[r²SCAN+D3(BJ)-ATM+SOC] Pd5SnTe2 (I4/mmm), 2D sheet, 1 monolayer: cleavage energy E_cl = 0.47 J m-2